Computed values

crystal  space group  case  method  remark  result
FeCo4Ni  P3m1  -  EAM (force field)  -  average volume per atom 11.1 A^3/atom
Cs3SrAg2(SCN)7  I-42m  -  HSE06  -  theoretical smallest direct gap 4.52 eV; theoretical E_g^SOC 4.51 eV
RbHgTlTe  F-43m  -  r2SCAN+SOC  -  valence-band spin splitting 320 meV; spin splitting Δ_CB 460 meV
CsKSbF6  P3m1  -  MS-PBEl  doubtful: it relaxed to a cell whose proportions differ from the given one's by over 8%  enthalpy of formation -2.44 eV per atom
La3BeInS7  P63  -  r2SCAN  -  ω_LO,max 495 cm^-1
Sc5SbSe5  C2/m  -  r2SCAN  -  shortest Sc–Se bond length 2.68 Å; shortest Sc–Sb bond length 2.77 Å
BaLa2Te3  P-3m1  -  PBEsol+SOC  -  room-temperature resistivity 40.0 micro-ohm cm
MgHgS2  P-4m2  -  r2SCAN  -  1D u_rms(Mg) at 0 K 0.061 Å; 1D u_rms(Hg) at 0 K 0.046 Å; 1D u_rms(S) at 0 K 0.055 Å
CsTlSnSe3  C2/m  -  r2SCAN+rVV10  -  E above hull 5 meV per atom; energy of cohesion 3.24 eV per atom; density 5.47 g/cm3; E_form (SOC) -0.767 eV per atom
Nb6SnSb  Pm-3  121Sb Mössbauer spectrum  r2SCAN  -  Sb isomer shift relative to InSb 3.24 mm/s; nuclear quadrupole coupling constant of antimony 0.00 mm/s
Ba2Pd5Au5  Pmmm  -  r2SCAN  -  average interband ε₂ between 800 and 2500 nm 18
Ca2MgAu6  P-3m1  -  r2SCAN  -  Drude plasma frequency 4.93 eV; rms Fermi velocity ⟨v_F²⟩^(1/2) 7.29 ×10⁵ m/s; resistivity–mean free path product (ρλ) 16.4 ×10⁻¹⁶ Ω m²; plasma frequency along the direction where it is lowest 3.54 eV; highest plasma frequency ω_p in any direction 5.49 eV; product of resistivity and electron mean free path along the most favourable axis 13.9 ×10⁻¹⁶ Ω m²
SrRh2Ga2  Fddd  free carriers (electrons)  HSE06+SOC  -  maximum S²σ/τ at 300 K 75 ×10¹⁰ W/(m K² s); maximum S²σ/τ at 600 K 150 ×10¹⁰ W/(m K² s); maximum S²σ/τ at 900 K 180 ×10¹⁰ W/(m K² s)
Mg4Ir2In5  P2/m  -  r2SCAN  -  modulus of rigidity (G) 24.5 GPa; Young's modulus 64.6 GPa; lateral contraction ratio ν 0.32; density 7.67 g/cm3; modulus of hydrostatic compression 58.4 GPa; universal anisotropy 0.74
Y4ScSb5  I4/m  -  r2SCAN+rVV10  -  average volume per atom 28.7 A^3/atom
K4Na2AsBi  P-6m2  -  HSE06  -  theoretical largest E_g near the Fermi energy 0.422 eV; theoretical occupied-unoccupied gap 0.422 eV